{"formula": "Yb(111)/Au(111)", "xc": "r2SCAN+rVV10", "work per unit area to separate the interface into two free surfaces [J m⁻²]": 3.00, "d_min (film–substrate) [Å]": 2.74, "work function difference (Yb minus Au) [eV]": -2.48}
{"formula": "BeTe(110)/CdSiAs2(110), coincidence cell 3", "xc": "r2SCAN+rVV10", "reversible work per unit area to separate the interface into two free surfaces [J m⁻²]": 0.41, "closest approach of atoms across the junction [Å]": 2.20, "interface dipole [eV]": -0.07}
{"formula": "cubic TaN(100)/Te(10-10)", "xc": "r2SCAN+rVV10", "remark": "this method failed a lab check: work of separation", "work per unit area to separate the interface into two free surfaces [J m⁻²]": 1.90}
{"formula": "Pnma TiSi(110) on Fddd Sc2S3(001)", "xc": "r2SCAN+rVV10", "remark": "this method failed a lab check: work of separation", "work per unit area to separate the interface into two free surfaces [J m⁻²]": 1.32}